{"compound": "Na2CdSnO4", "space_group": "P2/m", "method": "r²SCAN", "total spin moment [μB/formula unit]": 0.00}
{"compound": "CsRaLuCl6", "space_group": "Pc", "method": "GGA-PBE", "total spin moment [μB/formula unit]": 0.00}
{"compound": "Li4MnFe3As4O16", "space_group": "Pm", "method": "WC", "remark": "not the ground state", "total spin moment [μB/formula unit]": 17.03}
{"compound": "Li2PtIrTe4", "space_group": "P-3m1", "method": "r²SCAN", "total spin moment [μB/formula unit]": 0.00}
{"compound": "K5Ti3O8", "space_group": "P-1", "method": "r2SCAN+rVV10", "total spin moment [μB/formula unit]": 0.00}
{"compound": "Ru3Ir2ZnSi4", "space_group": "C2/m", "method": "r²SCAN", "total spin moment [μB/formula unit]": 0.00}
{"compound": "Mg2VCl6", "space_group": "P-31m", "method": "r2SCAN+U+rVV10", "total spin moment [μB/formula unit]": 0.00}
{"compound": "Li2MgGeS4", "space_group": "I-4", "method": "r²SCAN", "total spin moment [μB/formula unit]": 0.00}
{"compound": "TaCo2", "space_group": "Fd-3m", "method": "DFT-LDA", "total spin moment [μB/formula unit]": 0.05}
{"compound": "ScAl3", "space_group": "R-3m", "method": "r²SCAN", "total spin moment [μB/formula unit]": 0.00}
{"compound": "TiTaCo3Ag", "space_group": "R3m", "method": "HSE", "remark": "another spin order may be lower", "total spin moment [μB/formula unit]": 6.87}
{"compound": "NbAgCo4", "space_group": "F-43m", "method": "r²SCAN", "remark": "doubtful", "total spin moment [μB/formula unit]": 5.81}
{"compound": "InGaTe3", "space_group": "Cm", "method": "r²SCAN", "total spin moment [μB/formula unit]": 0.00}
{"compound": "KAgReBr5Cl", "space_group": "P1", "method": "HSE", "remark": "another spin order may be lower", "total spin moment [μB/formula unit]": 3.00}
{"compound": "Tc5SiB2", "space_group": "I4/mcm", "method": "GGA-PBEsol", "total spin moment [μB/formula unit]": 0.00}
{"compound": "Y4InN5", "space_group": "R-3m", "method": "r2SCAN+rVV10", "total spin moment [μB/formula unit]": 0.00}
{"compound": "K2ZrO3", "space_group": "Pnma", "method": "r²SCAN", "total spin moment [μB/formula unit]": 0.00}
{"compound": "Ti3InO", "space_group": "Pm-3m", "method": "r²SCAN", "remark": "the magnetic order is undecided", "total spin moment [μB/formula unit]": 3.09}
{"compound": "FeBe2Si2", "space_group": "C2/m", "method": "r²SCAN", "remark": "the magnetic order is undecided", "total spin moment [μB/formula unit]": 0.87}
{"compound": "Ag12PbMg5Ge6Se24", "space_group": "C2", "method": "HSEsol", "total spin moment [μB/formula unit]": 0.00}
{"compound": "GaCoO3", "space_group": "Pm-3m", "method": "revPBE", "remark": "another spin order may be lower", "total spin moment [μB/formula unit]": 1.25}
{"compound": "Rb2AgPdCl5", "space_group": "P4/mmm", "method": "DFT-LDA", "total spin moment [μB/formula unit]": 0.00}
{"compound": "Ti5SiSb2H2", "space_group": "I4/mcm", "method": "r²SCAN", "remark": "the magnetic order is undecided", "total spin moment [μB/formula unit]": 0.79}
{"compound": "MnSb4O12", "space_group": "P2", "method": "r2SCAN+U", "remark": "the magnetic order is undecided", "total spin moment [μB/formula unit]": 3.00}
{"compound": "FeSb", "space_group": "Cmcm", "method": "LAK", "total spin moment [μB/formula unit]": 0.00}
{"compound": "NpCuAsO", "space_group": "P4/nmm", "method": "r²SCAN", "remark": "another spin order may be lower", "total spin moment [μB/formula unit]": 3.17}
{"compound": "Tl3HgCdTa3O14", "space_group": "C2/c", "method": "GGA-PBEsol", "total spin moment [μB/formula unit]": 0.00}
{"compound": "Er2CBi", "space_group": "P63/mmc", "method": "r²SCAN", "remark": "4f moments left out", "total spin moment [μB/formula unit]": 0.00}
{"compound": "CrAg", "space_group": "P4/mmm", "method": "r²SCAN", "total spin moment [μB/formula unit]": 0.00}
{"compound": "V2SbTe", "space_group": "Pmm2", "method": "GGA-PBEsol", "total spin moment [μB/formula unit]": 0.00}
{"compound": "Rb2CuNiF6", "space_group": "Fm-3m", "method": "TASK", "remark": "another spin order may be lower", "total spin moment [μB/formula unit]": 2.15}
{"compound": "CoRuPd2Si2", "space_group": "P-4m2", "method": "r2SCAN+rVV10", "remark": "another spin order may be lower", "total spin moment [μB/formula unit]": 2.07}